We ran r2SCAN meta-GGA on La10Ge3P3 (P-62m, no. 189) and found that its E_hull is 99 meV/atom, its atomisation energy per atom is 4.84 eV atom⁻¹, its density of states at the Fermi level is 0.98 per eV per atom, its γ_band is 36.8 mJ/(mol K²) and its theoretical density is 6.11 g cm⁻³.

When La3Co4Si4 (Immm, no. 71) is calculated with r2SCAN meta-GGA, the E_hull is 103 meV/atom, the atomisation energy per atom is 5.03 eV atom⁻¹, the density of states at the Fermi level is 0.70 per eV per atom, the γ_band is 18.0 mJ/(mol K²) and the theoretical density is 6.30 g cm⁻³.

We ran r2SCAN meta-GGA on AgGaSn2 (P4/mmm, no. 123) and found that its E_hull is 190 meV/atom, its atomisation energy per atom is 2.87 eV atom⁻¹, its density of states at the Fermi level is 0.36 per eV per atom, its γ_band is 3.36 mJ/(mol K²), its theoretical density is 7.72 g cm⁻³ and its ΔEf with SOC is 0.189 eV atom⁻¹.

When Ba6GeS2Cl3 (C2/m, no. 12) is calculated with r2SCAN+rVV10, the E_hull is 10 meV/atom, the atomisation energy per atom is 4.41 eV atom⁻¹, the density of states at the Fermi level is 0.25 per eV per atom, the γ_band is 7.1 mJ/(mol K²) and the theoretical density is 4.37 g cm⁻³.

When Hf2ZrNiPd3As4 (Pm, no. 6) is calculated with r2SCAN meta-GGA, the E_hull is 21 meV/atom, the atomisation energy per atom is 5.11 eV atom⁻¹, the density of states at the Fermi level is 0.10 per eV per atom, the γ_band is 2.6 mJ/(mol K²), the theoretical density is 9.72 g cm⁻³ and the ΔEf with SOC is -0.845 eV atom⁻¹.

When Ca4Cu2Au5 (P2/m) is calculated with r2SCAN meta-GGA, the E_hull is 70 meV/atom, the atomisation energy per atom is 3.63 eV atom⁻¹, the density of states at the Fermi level is 0.32 per eV per atom, the γ_band is 8.1 mJ/(mol K²), the theoretical density is 8.76 g cm⁻³ and the ΔEf with SOC is -0.611 eV atom⁻¹.

We ran r2SCAN meta-GGA on Hf3Ir2Si3 (Cmcm, no. 63) and found that its E_hull is 46 meV/atom, its atomisation energy per atom is 6.96 eV atom⁻¹, its density of states at the Fermi level is 0.51 per eV per atom, its γ_band is 9.60 mJ/(mol K²), its theoretical density is 12.87 g cm⁻³ and its ΔEf with SOC is -1.038 eV atom⁻¹.

When TiRh6In5 (Cmmm, no. 65) is calculated with r2SCAN meta-GGA, the E_hull is 0.0 meV/atom, the atomisation energy per atom is 4.71 eV atom⁻¹, the density of states at the Fermi level is 0.33 per eV per atom, the γ_band is 9.2 mJ/(mol K²) and the theoretical density is 10.62 g cm⁻³.

When Zr3NbGa2C2 (P3m1, no. 156) is calculated with r2SCAN meta-GGA, the E_hull is 43 meV/atom, the atomisation energy per atom is 6.32 eV atom⁻¹, the density of states at the Fermi level is 0.37 per eV per atom, the γ_band is 6.88 mJ/(mol K²) and the theoretical density is 6.75 g cm⁻³.

We ran r2SCAN meta-GGA on MgAg3Ga6 (Cmc21, no. 36) and found that its E_hull is 100 meV/atom, its atomisation energy per atom is 2.69 eV atom⁻¹, its density of states at the Fermi level is 0.31 per eV per atom, its γ_band is 7.4 mJ/(mol K²) and its theoretical density is 7.02 g cm⁻³.

When V12CuGa3 (Pmmm, no. 47) is calculated with r2SCAN meta-GGA, the E_hull is 36 meV/atom, the atomisation energy per atom is 4.45 eV atom⁻¹, the density of states at the Fermi level is 0.98 per eV per atom, the γ_band is 37.1 mJ/(mol K²) and the theoretical density is 6.73 g cm⁻³.

When Sc2MgCo5B2 (P4/mbm, no. 127) is calculated with r2SCAN meta-GGA, the E_hull is 56 meV/atom, the atomisation energy per atom is 4.89 eV atom⁻¹, the density of states at the Fermi level is 0.41 per eV per atom, the γ_band is 9.7 mJ/(mol K²) and the theoretical density is 6.19 g cm⁻³.

We ran r2SCAN meta-GGA on W2Cr3Mn (R-3m, no. 166) and found that its E_hull is 234 meV/atom, its atomisation energy per atom is 4.70 eV atom⁻¹, its density of states at the Fermi level is 0.82 per eV per atom, its γ_band is 11.64 mJ/(mol K²), its theoretical density is 12.35 g cm⁻³ and its ΔEf with SOC is 0.238 eV atom⁻¹.

When La5BiSb4 (Immm) is calculated with r2SCAN+rVV10, the E_hull is 1 meV/atom, the atomisation energy per atom is 4.96 eV atom⁻¹, the density of states at the Fermi level is 0.08 per eV per atom, the γ_band is 1.8 mJ/(mol K²), the theoretical density is 6.57 g cm⁻³ and the ΔEf with SOC is -1.480 eV atom⁻¹.

We ran r2SCAN meta-GGA on MgMnZn4 (F-43m, no. 216) and found that its E_hull is 14 meV/atom, its atomisation energy per atom is 1.93 eV atom⁻¹, its density of states at the Fermi level is 0.22 per eV per atom, its γ_band is 3.18 mJ/(mol K²) and its theoretical density is 6.23 g cm⁻³.

We ran r2SCAN meta-GGA on CaPdZn11 (C2/m, no. 12) and found that its E_hull is 38 meV/atom, its atomisation energy per atom is 1.96 eV atom⁻¹, its density of states at the Fermi level is 0.32 per eV per atom, its γ_band is 9.9 mJ/(mol K²) and its theoretical density is 7.15 g cm⁻³.